First-principles data

Q: What does PBEsol with the coupling to phonons give for C15 HfW2 (Fd-3m)?
A: The linear specific heat coefficient is 3.51 mJ/(mol K²).

Task: estimate the PBEsol with the coupling to phonons result for Zr3Ge (Pm-3n).
Answer: linear specific heat coefficient 28.61 mJ/(mol K²)

Q: What does PBEsol with the coupling to phonons give for NaInSn6 (Fm-3m, no. 225)?
A: The linear specific heat coefficient is 22.88 mJ/(mol K²).

Q: What does PBEsol with the coupling to phonons give for ThCo2B2C (I4/mmm, no. 139)?
A: The linear specific heat coefficient is 4.15 mJ/(mol K²).

Q: What does PBEsol with the coupling to phonons give for β′-CuZn?
A: The linear specific heat coefficient is 1.51 mJ/(mol K²).

Q: What does PBEsol with the coupling to phonons give for Zr2TiTaP2 (Immm, no. 71)?
A: The linear specific heat coefficient is 7.84 mJ/(mol K²).

Task: estimate the PBEsol with the coupling to phonons result for ScZrSi2 (Amm2, no. 38).
Answer: linear specific heat coefficient 4.38 mJ/(mol K²)

Task: estimate the PBEsol with the coupling to phonons result for LiCuAs (P4/nmm, no. 129).
Answer: linear specific heat coefficient 2.90 mJ/(mol K²)